Q: What does r²SCAN give for V11Rh [Immm]?
A: The convex hull distance ΔE_hull is 0.0 meV per atom, the cohesive energy per atom is 4.88 eV per atom, the density of states at the Fermi level is 1.13 per eV per atom, the Sommerfeld parameter γ from the bare DOS at EF is 32.0 mJ/(mol K²) and the ρ_calc is 6.95 g/cc.

Q: What does r²SCAN give for V2RuIr [Amm2]?
A: The convex hull distance ΔE_hull is 18 meV per atom, the cohesive energy per atom is 6.14 eV per atom, the density of states at the Fermi level is 0.58 per eV per atom, the Sommerfeld parameter γ from the bare DOS at EF is 5.48 mJ/(mol K²), the ρ_calc is 12.08 g/cc and the ΔHf (incl. SOC) is -0.454 eV per atom.

Task: estimate the r2SCAN+rVV10 result for AgSnSb2Te4 [P2/m].
Answer: convex hull distance ΔE_hull 76 meV per atom, cohesive energy per atom 2.86 eV per atom, density of states at the Fermi level 0.60 per eV per atom, Sommerfeld parameter γ from the bare DOS at EF 11.36 mJ/(mol K²), ρ_calc 6.93 g/cc and ΔHf (incl. SOC) -0.076 eV per atom

Q: What does r²SCAN give for TaNi8Rh6 [P-1]?
A: The convex hull distance ΔE_hull is 89 meV per atom, the cohesive energy per atom is 5.27 eV per atom, the density of states at the Fermi level is 0.95 per eV per atom, the Sommerfeld parameter γ from the bare DOS at EF is 33.6 mJ/(mol K²), the ρ_calc is 11.27 g/cc and the ΔHf (incl. SOC) is -0.086 eV per atom.

Q: What does r²SCAN give for YSc2Pd4Ga [R-3m]?
A: The convex hull distance ΔE_hull is 78 meV per atom, the cohesive energy per atom is 4.78 eV per atom, the density of states at the Fermi level is 0.55 per eV per atom, the Sommerfeld parameter γ from the bare DOS at EF is 10.40 mJ/(mol K²) and the ρ_calc is 7.73 g/cc.

Task: estimate the r²SCAN result for Ag4Si [P-421c].
Answer: convex hull distance ΔE_hull 107 meV per atom, cohesive energy per atom 3.12 eV per atom, density of states at the Fermi level 0.08 per eV per atom, Sommerfeld parameter γ from the bare DOS at EF 0.95 mJ/(mol K²) and ρ_calc 8.69 g/cc

Q: What does r2SCAN+rVV10 give for La8Sn3Bi3 [C2]?
A: The convex hull distance ΔE_hull is 5 meV per atom, the cohesive energy per atom is 4.75 eV per atom, the density of states at the Fermi level is 0.81 per eV per atom, the Sommerfeld parameter γ from the bare DOS at EF is 26.9 mJ/(mol K²), the ρ_calc is 7.35 g/cc and the ΔHf (incl. SOC) is -1.033 eV per atom.

Q: What does r2SCAN+rVV10 give for ReOF3 [P42/mnm]?
A: The convex hull distance ΔE_hull is 25 meV per atom, the cohesive energy per atom is 4.87 eV per atom, the density of states at the Fermi level is 0.25 per eV per atom, the Sommerfeld parameter γ from the bare DOS at EF is 2.90 mJ/(mol K²), the ρ_calc is 7.02 g/cc and the ΔHf (incl. SOC) is -2.158 eV per atom.

Task: estimate the r²SCAN result for κ-Zr9Mo4Co.
Answer: convex hull distance ΔE_hull 6 meV per atom, cohesive energy per atom 5.70 eV per atom, density of states at the Fermi level 0.91 per eV per atom, Sommerfeld parameter γ from the bare DOS at EF 30.0 mJ/(mol K²) and ρ_calc 7.46 g/cc

Q: What does r²SCAN give for TiTa2Rh [P4mm]?
A: The convex hull distance ΔE_hull is 55 meV per atom, the cohesive energy per atom is 6.89 eV per atom, the density of states at the Fermi level is 0.56 per eV per atom, the Sommerfeld parameter γ from the bare DOS at EF is 5.24 mJ/(mol K²), the ρ_calc is 12.94 g/cc and the ΔHf (incl. SOC) is -0.383 eV per atom.

Task: estimate the r²SCAN result for Ni14CuAs [Amm2].
Answer: convex hull distance ΔE_hull 55 meV per atom, cohesive energy per atom 4.49 eV per atom, density of states at the Fermi level 1.10 per eV per atom, Sommerfeld parameter γ from the bare DOS at EF 41.6 mJ/(mol K²) and ρ_calc 9.25 g/cc

Q: What does r²SCAN give for Ba2Ge3 [Cmcm]?
A: The convex hull distance ΔE_hull is 64 meV per atom, the cohesive energy per atom is 3.75 eV per atom, the density of states at the Fermi level is 0.56 per eV per atom, the Sommerfeld parameter γ from the bare DOS at EF is 6.65 mJ/(mol K²) and the ρ_calc is 5.44 g/cc.